Computed values

- a-Ge–Si–Te–Se (8 at.% Ge, 21 at.% Si, 52 at.% Te and 19 at.% Se): r2SCAN with HSE06's shift (remark: a learned potential made the glass) index of refraction (n) for 1550 nm light 3.197
- a-Ge–Si–Se–S (23 at.% Ge, 11 at.% Si, 40 at.% Se and 26 at.% S): r2SCAN with HSE06's shift (remark: a learned potential made the glass) index of refraction (n) for 1550 nm light 2.248